compound; symmetry; method; result
Fe3Pt5; Ibam; DFT (r2SCAN); "sizes of spin moments (with spin-orbit coupling, Fe) 3.39 μB; sizes of spin moments (with spin-orbit coupling, Pt) 0.38 μB; net spin moment (with spin-orbit coupling) 11.68 μB per formula unit"
Zr3FeAl3Sn2; P-62m; DFT (r2SCAN); sizes of spin moments (with spin-orbit coupling, Fe) 1.30 μB
PaLa2Rb2Se6; C2/m; r²SCAN+rVV10; "sizes of spin moments (with spin-orbit coupling, Pa) 0.88 μB; net spin moment (with spin-orbit coupling) 0.93 μB per formula unit"
BaTlCs2Br6; P2_1/c; r²SCAN+rVV10; sizes of spin moments (with spin-orbit coupling, Tl) 0.25 μB
FePt6Al; P4/mmm; DFT (r2SCAN); sizes of spin moments (with spin-orbit coupling, Fe) 3.61 μB
Al3Mn4Ta2C3; C2/c; DFT (r2SCAN); sizes of spin moments (with spin-orbit coupling, Mn) 2.15 μB
NpCe2K2S6; C2/m; r²SCAN+rVV10; "sizes of spin moments (with spin-orbit coupling, Ce) 0.93 μB; sizes of spin moments (with spin-orbit coupling, Np) 2.85 μB; net spin moment (with spin-orbit coupling) 4.85 μB per formula unit"
SnNiCeH; Pnma; DFT (r2SCAN); sizes of spin moments (with spin-orbit coupling, Ce) 0.86 μB
RhCu5Au4; P4/mmm; DFT (r2SCAN); sizes of spin moments (with spin-orbit coupling, Rh) 0.52 μB
Co3RuIr12; P4/mmm; DFT (r2SCAN); sizes of spin moments (with spin-orbit coupling, Co) 2.01 μB
Ra2LuCmO6; Fm-3m; DFT (r2SCAN); "sizes of spin moments (with spin-orbit coupling, Cm) 4.95 μB; net spin moment (with spin-orbit coupling) 4.85 μB per formula unit"
MnPbRb2I6; R-3; r²SCAN+U+rVV10; sizes of spin moments (with spin-orbit coupling, Mn) 4.61 μB
PuSr2KO5; Immm; r²SCAN+U; sizes of spin moments (with spin-orbit coupling, Pu) 2.57 μB
Pt2USi2; P4/nmm; DFT (r2SCAN); sizes of spin moments (with spin-orbit coupling, U) 2.25 μB
OsK2I2Cl4; C2/m; r²SCAN+rVV10; sizes of spin moments (with spin-orbit coupling, Os) 1.08 μB
NaPbVCl6; P312; r²SCAN+U+rVV10; sizes of spin moments (with spin-orbit coupling, V) 1.75 μB
green phase CuYb2BaO5; -; DFT (r2SCAN); "sizes of spin moments (with spin-orbit coupling, Yb) 0.82 μB; sizes of spin moments (with spin-orbit coupling, Cu) 0.60 μB"
RbLaMnWO6; P21; r²SCAN+U; sizes of spin moments (with spin-orbit coupling, Mn) 4.20 μB
CrTe3; P-1; r²SCAN+rVV10; sizes of spin moments (with spin-orbit coupling, Cr) 3.01 μB
SnV4Nb; F-43m; DFT (r2SCAN); "sizes of spin moments (with spin-orbit coupling, V) 0.18 μB; net spin moment (with spin-orbit coupling) 1.06 μB per formula unit"
MnCdHg2O6; P-1; r²SCAN+U; sizes of spin moments (with spin-orbit coupling, Mn) 0.84 μB
TcPb2Br8; C2/m; r²SCAN+rVV10; sizes of spin moments (with spin-orbit coupling, Tc) 2.12 μB
TcNpCaO6; P-31c; DFT (r2SCAN); "sizes of spin moments (with spin-orbit coupling, Np) 1.18 μB; sizes of spin moments (with spin-orbit coupling, Tc) 1.56 μB; net spin moment (with spin-orbit coupling) 3.92 μB per formula unit"
Eu8C4N7I9; P3m1; r²SCAN+rVV10; "sizes of spin moments (with spin-orbit coupling, Eu) 6.73 μB; net spin moment (with spin-orbit coupling) 55.84 μB per formula unit"
NpHgS2; P-3m1; r²SCAN+rVV10; "sizes of spin moments (with spin-orbit coupling, Np) 2.78 μB; net spin moment (with spin-orbit coupling) 2.86 μB per formula unit"
VBiTlCl6; P-31c; r²SCAN+U+rVV10; sizes of spin moments (with spin-orbit coupling, V) 2.49 μB
Pt9NiTa2; P4/mmm; DFT (r2SCAN); sizes of spin moments (with spin-orbit coupling, Ni) 1.10 μB
UNa2Te3; C2/m; r²SCAN+rVV10; "sizes of spin moments (with spin-orbit coupling, U) 2.07 μB; net spin moment (with spin-orbit coupling) 1.92 μB per formula unit"
Pd2Ni3CuTe8; R3m; DFT (r2SCAN); "sizes of spin moments (with spin-orbit coupling, Ni) 0.14 μB; net spin moment (with spin-orbit coupling) 0.18 μB per formula unit"
TlCrGeSe3; P21/m; r²SCAN+rVV10; "sizes of spin moments (with spin-orbit coupling, Cr) 2.91 μB; net spin moment (with spin-orbit coupling) 3.00 μB per formula unit"
InPt6Ni5; P2/m; DFT (r2SCAN); "sizes of spin moments (with spin-orbit coupling, Ni) 0.98 μB; sizes of spin moments (with spin-orbit coupling, Pt) 0.28 μB; net spin moment (with spin-orbit coupling) 6.16 μB per formula unit"
Np2Rb2Se5; Cmce; r²SCAN+rVV10; "sizes of spin moments (with spin-orbit coupling, Np) 2.94 μB; sizes of spin moments (with spin-orbit coupling, Se) 0.10 μB; net spin moment (with spin-orbit coupling) 5.77 μB per formula unit"